K₂Na₃TlO₄ (Pnnm) was studied in r2SCAN shifted to the HSE06 gap, where its refractive index n along [100] at λ = 589 nm equals 1.90, its refractive index along the b axis at 589 nm equals 1.89 and its refractive index nc at 589 nm equals 1.92.

PbAl2Se2S2 (Cccm) was studied in r2SCAN+rVV10 shifted to the HSE06 gap, where its refractive index n along [100] at λ = 589 nm equals 2.70, its refractive index along the b axis at 589 nm equals 2.89 and its refractive index nc at 589 nm equals 2.75.

Within r2SCAN+rVV10 shifted to the HSE06 gap, C₁₅H₁₂CoN₆O₃ (P-1) is found to have a real part of the refractive index at 589 nm with the electric field 40° off the a axis of 1.48, a refractive index at 589 nm at 15° to the c axis of 1.87 and a refractive index for 589 nm light polarised at an angle of 44° to the b-axis of 1.91.

C₃₁H₃₄Co₃O₆P₃ (P1) was studied in r2SCAN+rVV10 shifted to the HSE06 gap, where its refractive index for 589 nm light polarised at an angle of 27° to the b-axis equals 1.94, its real part of the refractive index at 589 nm with the electric field 34° off the a axis equals 1.95 and its refractive index for 589 nm light polarised at an angle of 63° to the b-axis equals 1.97.

Ca₂BiNbO₆ (Cmc2₁) was studied in r2SCAN shifted to the HSE06 gap, where its refractive index n along [100] at λ = 589 nm equals 2.04, its refractive index along the b axis at 589 nm equals 1.99 and its refractive index nc at 589 nm equals 2.09.

Ba₄BiSbO₈ (Cmmm) was studied in r2SCAN shifted to the HSE06 gap, where its refractive index n along [100] at λ = 589 nm equals 2.13, its refractive index along the b axis at 589 nm equals 2.16 and its refractive index nc at 589 nm equals 2.14.

CdTi(PO₄)₂ (C2/m) was studied in r2SCAN shifted to the HSE06 gap, where its refractive index along the b axis at 589 nm equals 1.86, its refractive index at 589 nm at 24° to the c axis equals 1.88 and its real part of the refractive index at 589 nm with the electric field 22° off the a axis equals 1.95.

RaSrCo₂O₆ (Amm2) was studied in r2SCAN+U shifted to the HSE06 gap, where its refractive index n along [100] at λ = 589 nm equals 2.75, its refractive index along the b axis at 589 nm equals 2.36 and its refractive index nc at 589 nm equals 2.38.

Within r2SCAN+U shifted to the HSE06 gap, NaFe₂(HPO₄)(PO₄) (P-1) is found to have a refractive index at 589 nm at 14° to the c axis of 1.59, a real part of the refractive index at 589 nm with the electric field 29° off the a axis of 1.60 and a refractive index for 589 nm light polarised at an angle of 49° to the b-axis of 1.62.

Within r2SCAN shifted to the HSE06 gap, CsGd(SO4)2 (P-3) is found to have a RI at 589 nm (polarization ⊥ c) of 1.52 and a refractive index nc at 589 nm of 1.54.

Al2MoO6 (P42/mnm) was studied in r2SCAN shifted to the HSE06 gap, where its RI at 589 nm (polarization ⊥ c) equals 2.40 and its refractive index nc at 589 nm equals 2.55.

Rb₂TlAs (P2₁/m) was studied in r2SCAN+rVV10 shifted to the HSE06 gap, where its refractive index along the b axis at 589 nm equals 2.82, its refractive index at 589 nm at 6° to the c axis equals 2.78 and its refractive index at 589 nm nearly normal to the bc plane equals 2.92.

Within r2SCAN+U+rVV10 shifted to the HSE06 gap, HgCrCl₂ (C2/m) is found to have a n(589 nm) for E ⊥ bc of 2.10, a refractive index nc at 589 nm of 2.36 and a refractive index along the b axis at 589 nm of 2.65.

Within r2SCAN+rVV10 shifted to the HSE06 gap, BiMnSe₂Cl (C2/m) is found to have a refractive index at 589 nm at 25° to the c axis of 3.01, a refractive index for 589 nm light polarised at an angle of 32° to the b-axis of 3.63 and a real part of the refractive index at 589 nm with the electric field 38° off the a axis of 3.70.

Within r2SCAN+rVV10 shifted to the HSE06 gap, CsErS₂ (P6₃/mmc) is found to have a RI at 589 nm (polarization ⊥ c) of 2.29 and a refractive index nc at 589 nm of 2.23.

CsTlPbF₆ (P312) was studied in r2SCAN shifted to the HSE06 gap, where its RI at 589 nm (polarization ⊥ c) equals 1.59 and its refractive index nc at 589 nm equals 1.53.